DFT results

formula & space group & method & remark & net moment per formula unit [μB] \\
\hline
MnSnS$_{3}$ & R3m & rev-vdW-DF2 & another spin order may be lower & 2.77 \\
Nb$_{4}$Mn$_{4}$Ru$_{4}$Al$_{3}$Ga & P$\bar{4}$3m & r²SCAN & another spin order may be lower & 3.98 \\
KZnSb & Pnma & HSE06+D3 & - & 0.00 \\
Co$_{4}$As$_{3}$S$_{5}$ & R3 & r²SCAN & - & 1.00 \\
NbW & P4/nmm & r²SCAN & - & 0.00 \\
PVS4 & C2/m & rVV10 & - & 0.18 \\
Fe$_{2}$NiPtGe$_{8}$ & Immm & GGA-PBEsol & another spin order may be lower & 1.86 \\
MnSe (manganese selenide) & P6$_{3}$/mmc & HSE & not the ground state & 4.97 \\